DFT results

- Sc<sub>5</sub>Rh<sub>4</sub>Si<sub>10</sub> (P4/mbm, no. 127): GGA-PBEsol λ 0.79, percentage of the electron-phonon coupling constant λ from the three lowest branches 23 %, superconducting critical temperature T<sub>c</sub> 5.7 K, superconducting critical temperature T<sub>c</sub> (anisotropic calculation) 6.7 K, McMillan T<sub>c</sub> 6.2 K, Allen–Dynes T<sub>c</sub> 6.5 K [experiment: superconducting temperature 8.54 K]